Simulation summary

Q: What does PBEsol+DMFT give for MnFe in P-6m2 (P-6m2 order with 56% unlike pairs)?
A: The Sommerfeld constant is 9.052 mJ/(mol K²).

Task: estimate the PBEsol+DMFT result for Sr<sub>2</sub>NiBiO<sub>6</sub> in I4/mmm.
Answer: Sommerfeld constant 3.89 mJ/(mol K²)